DFT results

- t-zirconia: PW91 conventional cell volume 68.48 Å³, number of formula units Z 2
- AlBN₂ (space group R3m): PBEsol conventional cell volume (hexagonal axes) 98.39 Å³, number of formula units Z 3
- alpha-Ti (space group P63/mmc): r2SCAN conventional cell volume (2 atoms) 34.62 Å³
- BaAu2P4 (space group Fddd): PBEsol conventional cell volume (56 atoms) 1227 Å³
- BiTe₂Br₄ (space group P1̄): r²SCAN+rVV10 conventional cell volume 492.2 Å³, number of atoms in the cell 14, volume per atom 35.16 Å³
- PdSe2 (space group P21/c): r²SCAN+rVV10 conventional cell volume (Z = 2) 131.5 Å³
- ScCrSi (scandium chromium silicide) (space group P4/nmm): r2SCAN conventional cell volume 102.3 Å³, number of atoms in the cell 6
- ordered FeSn₀.₅Si₀.₅ (space group P6̄m2): PBE conventional cell volume (12 atoms) 181.7 Å³
- VWMnCo9 (space group R3m): r2SCAN conventional cell volume (hexagonal axes) 409.7 Å³, number of atoms in the cell 36
- CdHg₂Se₂I₂ (space group P4̄m2): r²SCAN+rVV10 conventional cell volume 236.1 Å³, number of atoms in the cell 7
- CsZnInF₆ (cesium zinc indium fluoride) (space group P312): LDA conventional cell volume 163.4 Å³, number of atoms in the cell 9
- ordered In₀.₄Ga₀.₆Sb₀.₂As₀.₈ (space group R3m): PBEsol conventional cell volume (hexagonal axes, 30 atoms) 783.0 Å³, volume per atom 26.10 Å³
- NiMnVO₄ (nickel manganese vanadium oxide) (space group Imma): r2SCAN conventional cell volume (28 atoms) 297.4 Å³
- SnAl2GeP4 (space group Fmm2): r2SCAN conventional cell volume 680.5 Å³, number of formula units Z 4, volume per atom 21.27 Å³
- CuTiO₂ (copper titanium oxide) (space group R3̄m): PBEsol conventional cell volume (hexagonal axes) 131.5 Å³, number of atoms in the cell 12
- ZrAl4C4 (space group P-3m1): r2SCAN conventional cell volume (9 atoms) 106.3 Å³, volume per atom 11.81 Å³
- intermetallic AgIn (space group C2/m): PBEsol conventional cell volume 80.34 Å³, number of formula units Z 2
- Tl₂TcCl₆ (thallium technetium chloride) (space group Fm3̄m): r2SCAN conventional cell volume (36 atoms) 963.0 Å³
- MnVF₆ (manganese vanadium fluoride) (space group R3̄): r²SCAN+U conventional cell volume (hexagonal axes, Z = 3) 316.1 Å³, volume per atom 13.17 Å³
- Ba₂PuO₁₀P₂ (space group C2/m): r2SCAN conventional cell volume 467.1 Å³, number of formula units Z 2
- aluminum chloride (space group C2/m): MACE-MPA-0+D3(BJ) (machine-learned potential) conventional cell volume 366.7 Å³, number of formula units Z 4
- intermetallic Y₂MgNi₂ (space group P4/mbm): r2SCAN conventional cell volume 201.9 Å³, number of atoms in the cell 10
- ZnCd₂S₂Se (space group Imm2): vdW-DF-cx conventional cell volume 296.0 Å³, number of atoms in the cell 12
- CaTiN2 (space group I-42d): LDA conventional cell volume 217.2 Å³, number of atoms in the cell 16
- Li₂ZrV₂O₅ (lithium zirconium vanadium oxide) (space group C2/m): r2SCAN conventional cell volume 383.6 Å³, number of formula units Z 4
- alpha-iron: r2SCAN conventional cell volume (2 atoms) 23.55 Å³
- Mg₂ZnCu₂O₅ (magnesium zinc copper oxide) (space group Imm2): PBEsol+U conventional cell volume 233.8 Å³, number of atoms in the cell 20
- TaCu₃Te₃Se (space group R3m): PET-OMat-S+D3(BJ) (machine-learned potential) conventional cell volume (hexagonal axes, Z = 3) 571.5 Å³
- intermetallic Ag₃Hg₃Sn₂ (space group Pmm2): PBE conventional cell volume 186.0 Å³, number of atoms in the cell 8, volume per atom 23.24 Å³
- WSi (tungsten silicide) (space group Cmcm): r2SCAN conventional cell volume 112.8 Å³, number of formula units Z 4, volume per atom 14.10 Å³
- Zr₂HfN₃ (zirconium hafnium nitride) (space group Immm): HISS conventional cell volume 140.4 Å³, number of atoms in the cell 12, volume per atom 11.70 Å³
- Al₄N₃As (space group Cm): PBEsol conventional cell volume 208.4 Å³, number of atoms in the cell 16